Simulation summary

According to r2SCAN+rVV10, the 237Np Mössbauer spectrum of Cd2NpI8 [C2/m] has an isomer shift against NpAl2 (Np) of 3 mm/s.

At the r²SCAN level, the 237Np Mössbauer spectrum of KNpTaO6 [Imma] shows an isomer shift against NpAl2 (Np) of -63 mm/s.

According to r²SCAN, the 237Np Mössbauer spectrum of Np(SeO3)2 [P2_1/c] has an isomer shift against NpAl2 (Np) of -5 mm/s.

At the r2SCAN+rVV10 level, the 237Np Mössbauer spectrum of NpP2S6 [P4_2/m] shows an isomer shift against NpAl2 (Np) of 1 mm/s.

According to r²SCAN, the 237Np Mössbauer spectrum of Np2AmO6 [P-3m1] has an isomer shift against NpAl2 (Np) of -9 mm/s.

At the r²SCAN level, the 237Np Mössbauer spectrum of NpCoC2 [Amm2] shows an isomer shift against NpAl2 (Np) of 10 mm/s.

According to r2SCAN+rVV10, the 237Np Mössbauer spectrum of NaNpCl6 [C2/m] has an isomer shift against NpAl2 (Np) of -26 mm/s.